First-principles data

When monoclinic CsCr₅S₈ [C2/m] is calculated with r2SCAN, the T_N is 124 K, the mean-field transition temperature T_MF is 295 K, the Curie–Weiss temperature is 93 K, the bandwidth of the spin-wave dispersion is 74 meV, the fastest spin-wave speed is 7.3 km s⁻¹ and the magnon velocity (minimum) is 3.1 km s⁻¹.
When a Ge atom occupying a Sb lattice site in tetragonal CuSbAs₂ [I-42d] (1/8 substitution) is calculated with optPBE-vdW, the average DOS within approximately ±0.4 eV of the Fermi level is 0.208 states/eV per atom.
When holes in the valence band of monoclinic Na₄B₂O₅ [C2/c] is calculated with r²SCAN + spin-orbit coupling (remark: The holes are so heavy that they may hop rather than move in bands, which the calculation assumes), the absolute Seebeck coefficient S(T = 900 K) at doping level N = 1e+18 cm⁻³ is 878 uV/K, the absolute Seebeck coefficient S(T = 900 K) at doping level N = 1e+19 cm⁻³ is 679 uV/K, the absolute Seebeck coefficient S(T = 900 K) at doping level N = 1e+20 cm⁻³ is 480 uV/K and the absolute Seebeck coefficient S(T = 900 K) at doping level N = 1e+21 cm⁻³ is 280 uV/K.
When monoclinic Mg₃Al₁₄O₂₄ [Cm] is calculated with HSE06, the calculated direct gap E_g^dir is 6.59 eV.
When orthorhombic Fe₁₄CoNi [Cmmm] is calculated with r2SCAN, the occupation n_3d per Fe atom is 6.8, the occupied Fe 3d band centre relative to E_F is -2.44 eV, the occupation n_3d per Co atom is 7.8, the occupied Co 3d band centre relative to E_F is -2.61 eV, the occupation n_3d per Ni atom is 8.7 and the occupied Ni 3d band centre relative to E_F is -3.04 eV.
We ran r²SCAN+rVV10 on Sc3Si4Bi3 [Pmm2] and found that its calculated E_g is 0.00 eV.
When C4H6O4Zn [P21/c] is calculated with r²SCAN+rVV10, the slope of E_g versus pressure is -144 meV/GPa, the calculated hydrostatic deformation potential of the gap (dE_g/dlnV) is 1.42 eV, the calculated volume deformation potential of the minimum direct band gap is 1.24 eV and the hydrostatic bulk modulus is 9.9 GPa.
We ran r2SCAN on tetragonal Au₁₄ZnIn [P4/mmm] and found that its Au–Zn nearest-neighbor distance is 2.87 angstrom, its minimum Au–Au interatomic distance is 2.88 angstrom and its Au–In nearest-neighbor distance is 2.92 angstrom.
When Rb2Al2O(AsO4)2 [P-1] is calculated with r2SCAN, the m_h* (16° from b) is 6.2 mₑ, the hole effective mass m_h* at 13° from [100] is 8.2 mₑ and the hole effective mass at 14° from the c* axis is 13 mₑ.
We ran r²SCAN+rVV10 on P63mc ZnO(10-10) on F-43m SiC(111)A, fit 2 and found that its ideal work of separation is 4.58 J/m^2 and its shortest nearest-neighbor distance across the interface is 1.67 angstrom.
When InAl4P3As2 [R3m] is calculated with MGGAC, the electron band mass is 0.35 mₑ.
We ran HSE06 on tetragonal Sr₃CaMn₂O₅S₂ [I-4m2] and found that its calculated E_g is 2.87 eV.